{"formula": "Pt₂InS₃", "sg": "P3̄m1", "xc": "DFT-r2SCAN", "free-carrier plasma frequency [eV]": 2.51, "r.m.s. Fermi speed [×10⁵ m/s]": 4.21, "figure of merit ρ_0λ [×10⁻¹⁶ Ω m²]": 37.0, "ω_p,min [eV]": 2.31, "largest principal value of ω_p [eV]": 2.60, "resistivity–mean free path product along the best axis [×10⁻¹⁶ Ω m²]": 34.7}
{"formula": "ZrTaSe4", "sg": "C2/m", "xc": "r2SCAN+rVV10", "volume-normalised absorption cross-section of a small spherical particle in water over 400–700 nm [μm²/μm³]": 20, "volume-normalised absorption cross-section of a small spherical particle in water over 700–1350 nm [μm²/μm³]": 6.6}
{"formula": "Cr₅Ge₃", "sg": "I4/mcm", "xc": "DFT-r2SCAN", "volume per atom [Å^3/atom]": 14.7}
{"formula": "Ca2Pd3Al", "sg": "R-3m", "case": "(10-11) surface, ending in Pd over Ca and, on the other side, ending in Ca over Pd2Al", "xc": "DFT-r2SCAN", "surface energy γ̄ (mean of top and bottom surfaces) [J/m^2]": 1.09, "mean direction-averaged surface stress (tensile positive) [N/m]": 1.8}
{"formula": "Zr4W2C3P3", "sg": "C2/c", "xc": "DFT-r2SCAN", "tungsten electric field gradient (V_zz) [×10²¹ V/m²]": 5.14, "tungsten electric field gradient (EFG) asymmetry parameter": 0.43}
{"formula": "AuGaTe₂", "sg": "P1", "xc": "DFT-HSE06", "computed direct band gap [eV]": 1.52, "computed fundamental gap including spin–orbit effects [eV]": 0.88, "computed E_g^dir (with SOC) [eV]": 1.37}
{"formula": "Rb₂Mn₃S₄", "sg": "C2/m", "case": "neutral point defect Rbᵢ, simulation box of 36 atoms", "xc": "DFT-PBEsol", "remark": "not the ground state", "total spin magnetic moment of the cell [μB]": 59, "largest atomic spin magnetic moment [μB]": 4.156}
{"formula": "film of CuInS₂(110) [I4̄2d] on CuCl(110) [F4̄3m]", "xc": "r2SCAN+rVV10 with dielectric-dependent hybrid r2SCAN band edges", "remark": "this method missed its lab check", "VBM of the film relative to the substrate [eV]": 0.50, "CBM of the film relative to the substrate [eV]": -1.39}
{"formula": "AlTaO₄", "sg": "I4₁md", "xc": "DFT-r2SCAN", "Al 3p electron count per atom (filled states)": 0.6, "band center ε_3p − E_VBM of occupied Al states [eV]": -4.44, "Ta 5d electron count per atom (filled states)": 2.3, "band center ε_5d − E_VBM of occupied Ta states [eV]": -4.38, "O 2p electron count per atom (filled states)": 5.0, "band center ε_2p − E_VBM of occupied O states [eV]": -3.00}
{"formula": "RbCd2PuCl8", "sg": "P-1", "xc": "r2SCAN+rVV10", "energy above the convex hull [meV per atom]": 95, "crystal binding energy relative to isolated atoms [eV atom⁻¹]": 3.34, "D_calc [g/cm3]": 3.99, "ΔH_f (incl. SOC) [eV atom⁻¹]": -1.853}
{"formula": "Ba2MgIn7", "sg": "P-4m2", "case": "(001) surface, ending in half a plane of Ba over In", "xc": "DFT-r2SCAN", "vacuum work function [eV]": 2.45}
{"formula": "CuZn₁₅", "sg": "P6̄m2", "xc": "SOGGA", "electronic density of states near the Fermi level (within about 0.4 eV) [states/eV per atom]": 0.208}
{"formula": "interface between amorphous Al₀.₅Hf₀.₅O₁.₂₇N₀.₃₂ and Si", "xc": "r2SCAN with hybrid band edges", "remark": "a learned potential made the glass; this method failed its lab check", "electron barrier height [eV]": 1.134, "hole barrier height [eV]": 3.261}
{"formula": "NaAc₂US₆", "sg": "R3", "xc": "r2SCAN+rVV10", "avg. Bader charge (Na) [e]": 0.85, "avg. Bader charge (Ac) [e]": 2.13, "avg. Bader charge (U) [e]": 2.18, "avg. Bader charge (S) [e]": -1.21}
{"formula": "Cu₂HgSnSe₃Te", "sg": "Cm", "case": "neutral point defect Va_Se (site 2 of 2), simulation box of 32 atoms", "xc": "DFT-r2SCAN", "electronic density of states near the Fermi level (within about 0.4 eV) [states/eV per atom]": 0.130}
{"formula": "CaMg3Si4O12", "sg": "C2", "xc": "DFT-r2SCAN", "strongest infrared line wavenumber [1/cm]": 902, "infrared intensity I_IR of the strongest IR-active phonon [km/mol]": 2037, "ΣI_IR [km/mol]": 13818, "highest infrared-active longitudinal optical mode frequency [1/cm]": 1125}